Formula; Space group; Theory; Remark; Total spin moment [μB per formula unit]
MoCd8Zn7Si16P32; I-4; DFT (r2SCAN); -; 0.00
Ag1 Sr1; Pnma; r2SCAN+rVV10; -; 0.00
Ca1 In5 O8; R-3m; DFT (r2SCAN); -; 0.00
zinc nitride fluoride (Zn2NF); Pna2_1; DFT (r2SCAN); -; 0.00
rock-salt scandium monocarbide; Fm-3m; DFT (r2SCAN); -; 0.00
O3 Rh1 Zn1; C2/m; DFT (r2SCAN); -; 1.0
Co3 Nb1; Fmmm; DFT (r2SCAN); another spin order may be lower; 2.93
strontium tellurate (SrTeO4); Pbcn; DFT (r2SCAN); -; 0.00
B2 NiMn; Pm-3m; r2SCAN-L; -; 4.47
Ag16 Cd7 Ge8 Ir1 Se24 Te8; P1; r2SCAN+rVV10; the magnetic order is undecided; 0.00
Bi3 In4 Tl1; I4/mcm; r2SCAN+rVV10; -; 0.00
Al1 Bi2 Hf4 N2; P6_3/mmc; r2SCAN+rVV10; -; 0.00
B2 Ir1 V2; Immm; DFT (r2SCAN); -; 0.00
Br3 Ge1 Li1; R3c; r2SCAN+rVV10; -; 0.00
Ba1 Bi2; Cmcm; r2SCAN+rVV10; -; 0.00
Au1 Pb1 Pr1; P6_3mc; optPBE-vdW; another spin order may be lower; 2.20
Sr5PbIr4O18; P1; DFT (r2SCAN); -; 0.00
Co6 Ta1 V1; Pmm2; OFR2; "doubtful; another spin order may be lower"; 5.11
Fe16 O32 Ti7; P-4; r2SCAN+U; -; 0.00
A-site-ordered perovskite YCr4Cu3O12; -; DFT (r2SCAN); "doubtful; other calculations of this phase find no net moment"; 6.00
Pd1 Zn1; Cmmm; DFT (r2SCAN); -; 0.00
Ni1 O3 Zr1; R-3; hybrid DFT (HSE06); other calculations of this phase find no net moment; 2.0
Al2 Fe8 Si1; C2/m; N12; -; 10.81
aluminum thiophosphate (AlPS4); I222; r2SCAN+rVV10; -; 0.00